Simulation summary

Formula, Symmetry, measured, Functional, Result
SbSBr (antimony sulfobromide), "R-3m, no. 166", "SbSBr (Pnma): density 4.94 g/cm³ (298 K, X-ray)", rev-vdW-DF2, density ρ 4.58 g/cm3; E_compound − E_competing phases 69 meV atom⁻¹
Tl3SbS4, "P-1, no. 2", "Tl3SbS4 (P1): density 6.45 g/cm³ (X-ray density, X-ray diffraction)", DFT (r2SCAN), density ρ 6.17 g/cm3; E_compound − E_competing phases -15 meV atom⁻¹; crystal binding energy relative to isolated atoms 2.97 eV per atom
Cr3B, "Pm-3n, no. 223", -, DFT (r2SCAN), density ρ 7.11 g/cm3; E_compound − E_competing phases 267 meV atom⁻¹; crystal binding energy relative to isolated atoms 4.11 eV per atom; DOS(EF) 0.50 per eV per atom
UTaO5F, P21/c, -, r2SCAN+rVV10, density ρ 7.25 g/cm3; E_compound − E_competing phases 33 meV atom⁻¹; crystal binding energy relative to isolated atoms 6.92 eV per atom
CsRu(PO4)2, P-3c1, -, DFT (r2SCAN), density ρ 3.78 g/cm3; E_compound − E_competing phases -12 meV atom⁻¹; crystal binding energy relative to isolated atoms 5.04 eV per atom
Sn2SBr2, "P-3m1, no. 164", Sn2SBr2 (hexagonal): density 5.01 g/cm³ (X-ray density), r2SCAN+rVV10, density ρ 4.80 g/cm3; E_compound − E_competing phases 84 meV atom⁻¹; crystal binding energy relative to isolated atoms 3.22 eV per atom
Na4Ni3Ir5B8, P2, -, DFT (r2SCAN), density ρ 8.17 g/cm3; E_compound − E_competing phases 38 meV atom⁻¹; crystal binding energy relative to isolated atoms 5.46 eV per atom; DOS(EF) 0.20 per eV per atom
LaRh6Ge4, P-6m2, -, DFT (r2SCAN), density ρ 10.02 g/cm3; E_compound − E_competing phases -41 meV atom⁻¹; crystal binding energy relative to isolated atoms 5.51 eV per atom; DOS(EF) 0.35 per eV per atom
WC-type TaC, P-6m2, "TaC (cubic, Fm-3m): density 14.5 g/cm³ (293 K)", DFT (PBEsol), "density ρ 14.16 g/cm3; mean nearest-neighbour (NN) spacing 2.256 Å; lattice parameter a 3.024 Å; cell length c 2.856 Å; ⟨dNN⟩ (Ta site, 6-fold coordination) 2.256 Å"
Cs3PO4 (cesium phosphate), "Imm2, no. 44", -, DFT (PBEsol), density ρ 4.70 g/cm3
CsMn2AsS, "Cmcm, no. 63", -, r2SCAN+rVV10, density ρ 4.65 g/cm3; E_compound − E_competing phases -41 meV atom⁻¹; crystal binding energy relative to isolated atoms 3.75 eV per atom
Rb2TcI6, "Fm-3m, no. 225", -, DFT (r2SCAN), density ρ 4.56 g/cm3; E_compound − E_competing phases -47 meV atom⁻¹; crystal binding energy relative to isolated atoms 2.65 eV per atom
La3Y4Pd2Ag3, "P4/mmm, no. 123", -, DFT (r2SCAN), density ρ 7.06 g/cm3; crystal binding energy relative to isolated atoms 4.19 eV per atom
ZrTaIr6B2, "Fm-3m, no. 225", -, DFT (r2SCAN), density ρ 17.08 g/cm3; E_compound − E_competing phases 357 meV atom⁻¹; crystal binding energy relative to isolated atoms 7.25 eV per atom; DOS(EF) 0.55 per eV per atom
Rb2HfAs2, "Ibam, no. 72", -, r2SCAN+rVV10, density ρ 4.65 g/cm3; E_compound − E_competing phases -3 meV atom⁻¹; crystal binding energy relative to isolated atoms 3.72 eV per atom
K2O (potassium oxide), "P2_1/c, no. 14", "K2O (Fm-3m): density 2.35 g/cm³, cohesive energy 2.72 eV per atom (heats of formation)", DFT (r2SCAN), density ρ 2.35 g/cm3; crystal binding energy relative to isolated atoms 2.64 eV per atom